Computed values

1. rhombohedral Pd₆La₂Sb (#166): DFT-r2SCAN unit cell volume (hexagonal axes) 545.1 Å³, number of atoms in the cell 27
2. Rh2Zn3 (I4/mmm): DFT-r2SCAN unit cell volume 133.8 Å³, number of atoms in the cell 10
3. monoclinic CoK₂F₂Br₂ (#12): MACE-MPA-0 (machine-learned potential) unit cell volume (14 atoms) 350.3 Å³, volume per atom 25.02 Å³
4. tetragonal Zn₃Mg₂Te₅ (#119): MACE-MPA-0 (machine-learned potential) unit cell volume 634.7 Å³, number of formula units Z 2
5. orthorhombic Ti₂HfO₅ (#36): r2SCAN+U unit cell volume 408.3 Å³, number of atoms in the cell 32
6. tetragonal AuAg₂Y₂Ca (#107): HISS unit cell volume 588.0 Å³, number of formula units Z 4
7. cubic barium zirconium oxide (#221): DFT-HSE06 unit cell volume (5 atoms) 73.65 Å³
8. ZnSnN2 (P3m1): CHGNet 0.3.0 (machine-learned potential) unit cell volume 56.32 Å³, number of formula units Z 1
9. L12 Co₃Al: MACE-MPA-0 (machine-learned potential) unit cell volume (Z = 1) 45.35 Å³
10. tetragonal PdIr (#141): DFT (LDA) unit cell volume 111.9 Å³, number of formula units Z 4, volume per atom 13.98 Å³
11. tetragonal CdLi₂Br₄ (#111): DFT-PBEsol unit cell volume (7 atoms) 197.9 Å³, volume per atom 28.27 Å³
12. tetragonal AlCu₂LaMg (#119): DFT-r2SCAN unit cell volume 197.8 Å³, number of formula units Z 2
13. trigonal Al₂Ca₂Se₅ (#164): r2SCAN+D3(BJ) unit cell volume 230.6 Å³, number of formula units Z 1
14. monoclinic In₂B₂AsBi₃ (#5): DFT (LDA) unit cell volume (Z = 2) 404.1 Å³, volume per atom 25.26 Å³
15. tetragonal barium carbodiimide (#140): r2SCAN+rVV10 unit cell volume (Z = 4) 256.8 Å³
16. orthorhombic Zn₂Ag₂CaSrSi₄ (#21): DFT-PBEsol unit cell volume 369.5 Å³, number of formula units Z 2
17. PuGe3 (Pm-3m): DFT (LDA) (remark: not the ground state) unit cell volume (Z = 1) 71.31 Å³, volume per atom 17.83 Å³
18. Zr3TiSe8 (Amm2): SevenNet-0 (machine-learned potential) unit cell volume 731.5 Å³, number of formula units Z 2
19. cubic SnNiPrLi (#216): DFT-r2SCAN unit cell volume 301.8 Å³, number of formula units Z 4
20. Li2Sr4BiAsTe2 (Pmmn): r2SCAN+rVV10 unit cell volume (20 atoms) 611.4 Å³
21. HfTe2 (P-3m1): DFT-PBEsol unit cell volume 85.87 Å³, number of atoms in the cell 3
22. rhombohedral Zn₂K₃F₈ (#166): DFT-r2SCAN unit cell volume (hexagonal axes) 629.1 Å³, number of formula units Z 3
23. orthorhombic CuScC (#62): DFT-r2SCAN unit cell volume 136.4 Å³, number of formula units Z 4
24. rhombohedral ZnCaAsH (#166): MACE-MPA-0 (machine-learned potential) unit cell volume (hexagonal axes) 436.0 Å³, number of atoms in the cell 24, volume per atom 18.17 Å³
25. tetragonal Ru₂WTi (#123): DFT-PBE unit cell volume (Z = 1) 58.82 Å³
26. monoclinic Ti₂ZrGeO₈ (#3): DFT (LDA) unit cell volume 138.6 Å³, number of atoms in the cell 12, volume per atom 11.55 Å³
27. tetragonal CoNiMg₆O₈ (#123): r2SCAN+U unit cell volume (16 atoms) 149.1 Å³
28. tetragonal Al₅W₂Nb (#123): DFT-PBEsol unit cell volume 122.7 Å³, number of formula units Z 1
29. tetragonal Al₄P₃Bi (#121): DFT-HSE06 unit cell volume 364.6 Å³, number of formula units Z 2, volume per atom 22.79 Å³
30. tetragonal La-4310: SevenNet-l3i5 (machine-learned potential) unit cell volume 421.0 Å³, number of formula units Z 2
31. orthorhombic chromium monoboride: DFT-r2SCAN unit cell volume (Z = 4) 66.16 Å³
32. orthorhombic BiAuCsAs (#36): r2SCAN+rVV10 unit cell volume (Z = 8) 1068 Å³, volume per atom 33.39 Å³